Q: What does r²SCAN+rVV10 give for CsGaB<sub>2</sub>O<sub>5</sub> [C2]?
A: The magnetic moment per formula unit is 0.00 μB.

Task: estimate the r²SCAN+rVV10 result for KCo<sub>2</sub>ScSe<sub>4</sub> [P-3m1].
Answer: magnetic moment per formula unit 0.00 μB

Q: What does r2SCAN give for Zr<sub>3</sub>Ni<sub>4</sub>Sn<sub>3</sub> [I-4m2]?
A: The magnetic moment per formula unit is 0.00 μB.

Task: estimate the HSE06 result for LaPrSc2Pt4Zn2 [C222] (remark: another spin order may be lower).
Answer: magnetic moment per formula unit 2.18 μB

Task: estimate the r2SCAN result for La<sub>2</sub>Zn<sub>6</sub>Sn<sub>3</sub> [P-62m].
Answer: magnetic moment per formula unit 0.00 μB

Q: What does r2SCAN give for ZnTi4N3 [P63/mmc]?
A: The magnetic moment per formula unit is 0.00 μB.

Q: What does BEEF-vdW give for Tl<sub>2</sub>MnSnCl<sub>6</sub> [R-3] (remark: not the ground state)?
A: The magnetic moment per formula unit is 5.0 μB.

Q: What does HSE06 give for MgTi(BO3)2 [R-3]?
A: The magnetic moment per formula unit is 0.00 μB.

Task: estimate the r2SCAN result for MnFeTa<sub>2</sub>O<sub>8</sub> [Cm] (remark: another spin order may be lower).
Answer: magnetic moment per formula unit 1.00 μB

Q: What does PBEsol give for NiFe [Pmmn]?
A: The magnetic moment per formula unit is 3.12 μB.

Q: What does r2SCAN give for Cs<sub>5</sub>Co<sub>9</sub>CuAs<sub>10</sub> [P4/n] (remark: the magnetic order is undecided)?
A: The magnetic moment per formula unit is 3.37 μB.

Q: What does PBE+U give for MgCoVO4 [Pnma]?
A: The magnetic moment per formula unit is 0.00 μB.

Q: What does PBE give for Li<sub>5</sub>ScCu<sub>2</sub> [P4/mmm]?
A: The magnetic moment per formula unit is 0.00 μB.

Task: estimate the r2SCAN result for Cr<sub>2</sub>Mn<sub>2</sub>Ir<sub>3</sub>Pt [P-4m2].
Answer: magnetic moment per formula unit 1.66 μB

Q: What does PBEsol give for CrTi6C4Si [P-6m2] (remark: another spin order may be lower)?
A: The magnetic moment per formula unit is 2.14 μB.

Task: estimate the HSEsol result for W<sub>2</sub>Cr<sub>4</sub>GeSi [P4/mmm] (remark: another spin order may be lower).
Answer: magnetic moment per formula unit 4.32 μB